rigid-ion Morse (force field) run on Zr2SiGeO8 (I-4) finished: volume of the unit cell = 246.0 Å³, number of formula units Z = 2, volume per atom = 10.25 Å³
MACE-MPA-0 (machine-learned potential) run on TaWN (P4/nmm, tetragonal) finished: volume of the conventional unit cell = 74.32 Å³, number of formula units Z = 2
MACE-MPA-0 (machine-learned potential) run on η-AuSn4 (Ccce, orthorhombic) finished: cell volume = 524.1 Å³, number of atoms in the cell = 20
PBE+U run on V3SbO6 (R3, rhombohedral) finished: unit cell volume (hexagonal axes) = 349.8 Å³, number of atoms in the cell = 30
SG4 run on TaNbCo3Cu (R3m, rhombohedral) finished: volume of the unit cell (hexagonal axes) = 224.7 Å³, number of atoms in the cell = 18
r²SCAN run on Li3Mg5PbBi3 (R3m, rhombohedral) finished: unit cell volume (hexagonal axes) = 941.4 Å³, number of atoms in the cell = 36
GGA-PBEsol run on Cu4ZrSnO6 (Cm, monoclinic) finished: cell volume V = 299.2 Å³, number of formula units Z = 2, volume per atom = 12.47 Å³
r²SCAN run on Co2GeAs5 (C2/m) finished: cell volume V = 554.2 Å³, number of formula units Z = 4
MACE-MPA-0 (machine-learned potential) run on In3NSb2 (P3m1, trigonal) finished: unit cell volume (6 atoms) = 172.1 Å³, volume per atom = 28.69 Å³
r²SCAN run on MgZnSe2 (P3m1) finished: unit-cell volume (4 atoms) = 89.88 Å³, volume per atom = 22.47 Å³
B3LYP run on PbPd(CO3)2 (P-1, triclinic) finished: volume of the conventional unit cell = 153.9 Å³, number of atoms in the cell = 10
GGA-PBE run on chalcopyrite AgInSe2 (I-42d, tetragonal) finished: cell volume V = 461.5 Å³, number of atoms in the cell = 16